## K₄IrO₃Te [P4₂/mmc]
r²SCAN results
max. atomic moment: 0.55 Bohr magnetons
magnetization: 0.00 T
magnitude of the spin polarisation of the Fermi-level density of states: 0.0 %
min(E_non-FM) − EFM: -28.9 meV per magnetic atom

## Ca₂CrCl₆ [C2]
r2SCAN+U results
remark: the magnetic order is undecided
max. atomic moment: 3.47 Bohr magnetons
magnetization: 0.15 T
min(E_non-FM) − EFM: 0.0 meV per magnetic atom

## CsTc₃Sb₅ [P6/mmm]
r²SCAN results
max. atomic moment: 1.37 Bohr magnetons
magnetization: 0.20 T
magnitude of the spin polarisation of the Fermi-level density of states: 8 %
min(E_non-FM) − EFM: 1 meV per magnetic atom

## Ta₄CoRu₂Os [I4/mmm]
r²SCAN results
max. atomic moment: 1.77 Bohr magnetons
magnetization: 0.28 T
magnitude of the spin polarisation of the Fermi-level density of states: 28 %
min(E_non-FM) − EFM: 3 meV per magnetic atom